DFT results

Formula  Method  Remark  Result
NbB(010)/AlAs(110) interface  r²SCAN+rVV10  this method failed a lab check: work of separation  interfacial work of separation 2.89 J m-2
ZrGe2(010)/InS(010) interface  r²SCAN+rVV10  this method failed a lab check: work of separation  interfacial work of separation 2.11 J m-2
Ti5Si3(10-10)/V(110) interface  r²SCAN+rVV10  -  interfacial work of separation 5.16 J m-2; shortest film–substrate distance 2.43 Å; ΔΦ (Ti5Si3 relative to V) -0.335 eV
TiIr3(110)/CuAlS2(110) interface  r²SCAN+rVV10  this method failed a lab check: work of separation  interfacial work of separation 2.54 J m-2
CaF2(111)/CaWO4(101) interface, coincidence cell 2  r²SCAN+rVV10  -  interfacial work of separation 0.667 J m-2; shortest film–substrate distance 2.26 Å; interface dipole potential step ΔV 0.441 eV
SnF3(100)/LiI(100) interface  r²SCAN+rVV10  -  interfacial work of separation 0.375 J m-2; shortest film–substrate distance 1.86 Å; interface dipole potential step ΔV 0.0792 eV
CoS2(100)/TiAl(110) interface, coincidence cell 2  r²SCAN+rVV10  -  interfacial work of separation 3.21 J m-2; shortest film–substrate distance 2.30 Å; ΔΦ (CoS2 relative to TiAl) 0.772 eV
Na3OCl(110)/CuInS2(110) interface  r²SCAN+rVV10  -  interfacial work of separation 1.02 J m-2; shortest film–substrate distance 2.02 Å; interface dipole potential step ΔV -2.65 eV
F-43m BAs(110) on F-43m BeS(110)  r²SCAN+rVV10  -  interfacial work of separation 2.10 J m-2; shortest film–substrate distance 1.98 Å; interface dipole potential step ΔV 0.954 eV
V6C5(0001)/Ru(10-11) interface  r²SCAN+rVV10  -  interfacial work of separation 5.84 J m-2; shortest film–substrate distance 1.88 Å; ΔΦ (V6C5 relative to Ru) 0.454 eV
CaZrO3(100)/CaTiO3(001) interface  r²SCAN+rVV10  -  interfacial work of separation 2.73 J m-2; shortest film–substrate distance 1.94 Å; interface dipole potential step ΔV 0.0915 eV
Im-3m Li(110) on P42/nmc Nb4O5(100)  r²SCAN+rVV10  -  interfacial work of separation 2.57 J m-2; shortest film–substrate distance 1.84 Å; ΔΦ (Li relative to Nb4O5) -0.706 eV
Pt(111)/Ru7B3(0001) interface  r²SCAN+rVV10  -  interfacial work of separation 4.65 J m-2; shortest film–substrate distance 2.55 Å; ΔΦ (Pt relative to Ru7B3) 1.12 eV
Sr3P2O8(01-12)/PbSe(110) interface  r²SCAN+rVV10  -  interfacial work of separation 0.47 J m-2; shortest film–substrate distance 2.70 Å; interface dipole potential step ΔV -1.02 eV
P63/mmc BN(0001) on Pm-3m BaSnO3(110), fit 2  r²SCAN+rVV10  -  interfacial work of separation 0.431 J m-2; shortest film–substrate distance 1.56 Å; interface dipole potential step ΔV 0.638 eV
FeNi3(100)/Zr3GeO8(001) interface  r²SCAN+rVV10  this method failed a lab check: work of separation  interfacial work of separation 1.95 J m-2
hexagonal BN(0001)/CuGaS2(101) interface  r²SCAN+rVV10  -  interfacial work of separation 0.268 J m-2; shortest film–substrate distance 3.12 Å; interface dipole potential step ΔV -0.255 eV
P63/mmc BN(0001) on Pnma YCuS2(100)  r²SCAN+rVV10  -  interfacial work of separation 0.25 J m-2; shortest film–substrate distance 3.40 Å; interface dipole potential step ΔV -0.14 eV
Rh2P(100)/NaCl(100) interface, coincidence cell 2  r²SCAN+rVV10  this method failed a lab check: work of separation  interfacial work of separation 0.728 J m-2
BaF2(111)/SrCuAs(11-20) interface, coincidence cell 2  r²SCAN+rVV10  -  interfacial work of separation 0.738 J m-2; shortest film–substrate distance 2.12 Å; interface dipole potential step ΔV -0.951 eV
FeSn(0001)/Ca5P3O12F(0001) interface  r²SCAN+rVV10  this method failed a lab check: work of separation  interfacial work of separation 0.56 J m-2
hexagonal CdS(11-20)/Ca4P2O(001) interface  r²SCAN+rVV10  -  interfacial work of separation 0.87 J m-2; shortest film–substrate distance 2.48 Å; interface dipole potential step ΔV 1.75 eV
Sc(0001)/Sc-terminated ScB2(0001) (aluminium diboride structure)  r²SCAN+rVV10  -  interfacial work of separation 2.79 J m-2; work of adhesion Wad (at most 2γ_metal) 2.79 J m-2; interlayer distance at the interface 2.89 Å
rhombohedral Al2O3(01-12)/HfO2(001) [Pbca] interface  r²SCAN+rVV10  -  interfacial work of separation 3.09 J m-2; shortest film–substrate distance 1.77 Å; interface dipole potential step ΔV -1.19 eV
Co2AlSi2(01-11)/monoclinic MoO2(010) interface, coincidence cell 2  r²SCAN+rVV10  -  interfacial work of separation 1.70 J m-2; shortest film–substrate distance 1.68 Å; ΔΦ (Co2AlSi2 relative to MoO2) -1.47 eV
C2/m CuAl(001) on P43212 Cu2S(101)  r²SCAN+rVV10  this method failed a lab check: work of separation  interfacial work of separation 1.86 J m-2
Pb(100)/Sb2S3(100) interface  r²SCAN+rVV10  this method failed a lab check: work of separation  interfacial work of separation 0.38 J m-2
Rb2PtS2(001)/As2Te3(201) interface, coincidence cell 2  r²SCAN+rVV10  -  interfacial work of separation 0.362 J m-2; shortest film–substrate distance 3.52 Å; interface dipole potential step ΔV -2.55 eV
ZrSi2(010)/MgO(100) interface  r²SCAN+rVV10  this method failed a lab check: work of separation  interfacial work of separation 0.967 J m-2
ScNiBi(110)/InGaSb2(100) [zincblende (110)] interface  r²SCAN+rVV10  -  interfacial work of separation 1.84 J m-2; shortest film–substrate distance 2.53 Å; interface dipole potential step ΔV -0.23 eV
Mg3Sb2(0001)/CdTe(111)B interface  r²SCAN+rVV10  -  interfacial work of separation 0.99 J m-2; shortest film–substrate distance 2.77 Å; interface dipole potential step ΔV -0.82 eV
CaZnF4(001)/InGaN2(010) [wurtzite (10-10)] interface  r²SCAN+rVV10  -  interfacial work of separation 1.17 J m-2; shortest film–substrate distance 1.99 Å; interface dipole potential step ΔV -0.392 eV